At the r2SCAN with HSE06 band edges level, Ag vacancy in Ag2TeS3 (Cc) (site 4a at 0.0 0.28 0.46) (remark: further charges may be stable) shows a transition level above valence band (+1/-1) of 0.29 eV and a transition level below conduction band (+1/-1) of 1.98 eV.
According to r²SCAN, As₂MoSc₆ (P6̄2m) has a quadrupole coupling size (As) of 8.28 MHz and a highest NQR line (As) of 4.14 MHz.
At the r2SCAN+U level, O₅VY₂ (P2₁2₁2₁) shows a site moments (V) of 0.76 μB.
At the r²SCAN level, BaO₉S₃ (P2₁) shows an electron density of states mass of 11 m_e, an effective density of conduction states at 300 K of 9.3e+20 per cm³, a distance to the next conduction band of 0.00 eV, a hole mass of 44 m_e, a hole density of states mass of 21 m_e and an effective density of valence states at 300 K of 2.4e+21 per cm³.
At the GGA-PBEsol level, IrNi₁₆Rh₃W₄ (P4̄3m) shows a computed band gap of 0.00 eV.
According to r2SCAN with spin–orbit coupling, p-type carriers in CdCu₂S₂Se₂Si (Fmm2) (remark: The undoped crystal's own electrons and holes change the coefficient by 10 μV/K or more up to 10¹⁸ per cm³ at 900 K, and the second set's often at heavier doping and lower temperature too. Those values hang on the gap, and on giving electrons and holes the same relaxation time. r2SCAN usually makes a gap too narrow. HSE06 gives these bands a gap of 1.86 eV) has a Seebeck coefficient at 900 K (doping 1e+18 per cm³) of 736 μV/K, a Seebeck coefficient at 900 K (doping 1e+19 per cm³) of 609 μV/K, a Seebeck coefficient at 900 K (doping 1e+20 per cm³) of 413 μV/K and a Seebeck coefficient at 900 K (doping 1e+21 per cm³) of 222 μV/K.
At the r²SCAN level, Ni₂TaTi₃ (Fmm2) shows an electron-phonon coupling constant λ of 0.734 and an electrons' mean free path at 300 K of 1.708 nm.
According to r2SCAN with HSE06 band edges, a substitutional fluorine impurity at the oxygen site in potassium tellurate(IV) (P3̄) has a transition level above valence band (+1/-1) of 3.04 eV and a transition level below conduction band (+1/-1) of 1.71 eV.
According to rev-vdW-DF2, In₂IrSr (Cmcm) (remark: doubtful: it includes the strain energy of another functional's geometry) has an energy of formation of -0.42 eV/atom.
According to r²SCAN, B₄NbV (P6/mmm) has a volume of 8.5 Å³/atom.
According to r²SCAN, GaMg₄ (Imma) has a resistivity times mean free path along worst axis of 13.2 ×10⁻¹⁶ Ω m².
At the r²SCAN level, AlTaV₂ (P4/mmm) shows a states at the Fermi level per eV per atom of its element (Ta 5d) of 0.37, a states at the Fermi level per eV per atom of its element (V 3d) of 0.22 and a states at the Fermi level per eV per atom of its element (Al 3p) of 0.020.
According to r²SCAN, C₆Cl₄Sb₂Ti₉ (C2/m) has a bulk modulus of 105 GPa.
According to r²SCAN, LaMgPt (P6̄2m) has a shear modulus of 25.1 GPa, a Young's modulus of 67.8 GPa, a Poisson ratio of 0.35, a density of 8.43 g/cm³, a hydrostatic bulk modulus of 75.0 GPa and a universal anisotropy index of 0.29.
According to r²SCAN, Nb₂Ti₃Zn₃ (Immm) has a bulk modulus of 127 GPa.
According to the single-layer tool (HSE06, on r2SCAN+D4's structure), rhombohedral tungsten(IV) sulfide has a band gap of a free layer in HSE06 of 2.31 eV.